Simulation summary

formula & symmetry & system & theory & remark & result & expt. \\
\hline
AgGa2Se4 & I-4 & - & r²SCAN+rVV10 & - & atomic volume 24.9 Å3/atom & - \\
NbBaF6 & No. 12 & - & r²SCAN & - & shortest Nb–F distance 1.97 Å; shortest Ba–F distance 2.77 Å & - \\
GaMo$_3$S$_6$ & #44 & - & r²SCAN & - & atomic volume 18.1 Å3/atom & - \\
BeTe & #164 & - & GLLB-SC & - & direction-averaged hole mass m$_h$ (harmonic mean) 0.377 m_e & - \\
KCuHfS$_3$ & #63 & positive charge carriers (holes) & HSE06 with spin–orbit coupling & - & peak τ-scaled power factor σS²/τ at room temperature 8.0 ×10¹⁰ W/(m K² s); peak τ-scaled power factor σS²/τ at 600 K 16 ×10¹⁰ W/(m K² s); peak τ-scaled power factor σS²/τ at 900 K 27 ×10¹⁰ W/(m K² s) & - \\
FeNi2Ir3 & C2/m & - & r²SCAN & - & Bader partial charge averaged over Fe sites 0.73 e; Bader partial charge averaged over Ni sites 0.22 e; Bader partial charge averaged over Ir sites -0.39 e & - \\
LaNiPt$_2$ & #166 & - & r²SCAN & - & computed VBM–CBM gap 0.00 eV & - \\
Ta4GaC2Sb2 & P63/mmc & - & a learned potential, on a structure that the potential relaxed and DFT didn't & - & V$_{MLIP}$ (MLIP-relaxed geometry, not DFT-relaxed) 16.66 Å3/atom; MLFF formation energy E$_{form}$ of the MLFF-optimised structure without DFT re-optimisation -0.480 eV per atom; machine-learned force field energy above the hull of competing phases (MLFF-optimised geometry, not optimised by DFT) 63 meV/atom & - \\
EuBS3O12 & C2/c & 151Eu Mössbauer spectrum & r²SCAN & - & isomeric shift of Eu referred to EuF$_3$ 0.1 mm/s & - \\
Ba4Bi3MgO12 & Im-3m & - & r²SCAN & - & shortest Bi–O distance 2.10 Å; shortest Mg–O distance 2.15 Å; shortest Ba–O distance 3.01 Å & - \\
Ba3GeS4 & P4/mmm & - & r²SCAN & - & atomic volume 30.4 Å3/atom & - \\
Pb(OH)Br & #62 & electron transport & r²SCAN with spin–orbit coupling & - & peak τ-scaled power factor σS²/τ at room temperature 10 ×10¹⁰ W/(m K² s); peak τ-scaled power factor σS²/τ at 600 K 22 ×10¹⁰ W/(m K² s); peak τ-scaled power factor σS²/τ at 900 K 30 ×10¹⁰ W/(m K² s) & - \\
ScGa$_3$Al$_2$ & #164 & - & MACE-MPA-0 (machine-learned potential) & doubtful: it relaxed to a cell whose proportions differ from the given one's by over 8% & G$_{Hill}$ 17.48 GPa; Young's modulus (Voigt–Reuss–Hill average) 48.35 GPa; C$_{11}$ 94.72 GPa; C$_{12}$ 71.80 GPa; C$_{13}$ 42.06 GPa; C$_{33}$ 119.4 GPa & - \\
ordered Ta$_{0.5}$Nb$_{0.5}$Au & #51 & - & r²SCAN & - & ε$_2$^inter(0.5 eV) 45; ε$_2$^inter(0.75 eV) 33; ε$_2$^inter(1 eV) 25; ε$_2$^inter(1.25 eV) 27; ε$_2$^inter(1.5 eV) 24; ε$_2$^inter(2 eV) 23 & - \\
ordered NiSn$_{1.25}$Ge$_{0.75}$ & #215 & ε_[001] = +2.4%, uniaxial & r²SCAN & without LO-TO splitting & top zone-centre optical mode 216 cm⁻¹ & - \\
scheelite-type LuVO$_4$ & - & - & GGA-PBEsol & - & average high-frequency dielectric constant 5.338; n$_{avg}$ (long-wavelength limit, mean over directions) 2.310; double refraction (n$_e$ − n$_o$) -0.123 & - \\
SrGaTaO5 & C2/c & at 600 K & r²SCAN & - & wavenumber below which vibrational modes carry 50% of the heat current 54 cm⁻¹; wavenumber below which vibrational modes carry 90% of the heat current 333 cm⁻¹ & - \\
NbO(AsO$_4$) & #85 & vacant O site, 2c lattice site at (0.25, 0.25, 0.73) in reduced coordinates & r²SCAN with HSE06 band edges & further charges may be stable & zero-phonon line energy E$_{ZPL}$ for capture of a hole by the defect with charge +1 3.90 eV; d$_{FC}$ (hole capture, initial charge state +1) 0.69 eV; average phonon energy for hole capture in charge state +1 96 meV; Huang–Rhys factor (lower bound) for hole capture in the +1 charge state 7.2; classical barrier for nonradiative hole capture in charge state +1 3.74 eV; photoluminescence peak energy for radiative recombination of a valence-band hole with the defect in charge state +1 3.21 eV & - \\
CuMg$_{14}$NiO$_{16}$ & #123 & - & r²SCAN+U and HSE06 & - & ν of the strongest IR band 403 cm⁻¹; intensity of the strongest IR band 9712 km/mol; sum of IR intensities 19011 km/mol; highest polar LO phonon frequency 706 cm⁻¹ & - \\
Cs2CaCd2Te4 & C2/m & - & WC & - & computed lowest direct bandgap 1.497 eV & - \\
ScNi$_4$Ga & #65 & - & HSE & - & θ$_D$^el 433.4 K & - \\
L21 Ru$_2$VSi & - & - & r²SCAN & - & shear modulus of elasticity 149 GPa; Young's modulus E 379 GPa; negative ratio of transverse to axial strain 0.27; density 9.11 g/cc; bulk modulus −V(∂P/∂V) 274 GPa; universal elastic anisotropy (A$_U$) 0.01 & - \\
Rb$_3$NI & #2 & - & r²SCAN+rVV10 & - & distance between nearest nitrogen atoms 1.20 Å; shortest Rb–N distance 2.87 Å; shortest Rb–I distance 3.58 Å & - \\
merenskyite (PdTe$_2$) & - & - & SCAN & - & formation enthalpy -0.39 eV per atom & formation enthalpy = -75.75 kJ/mol, or -0.2617 eV/atom (298.15 K, solution calorimetry) \\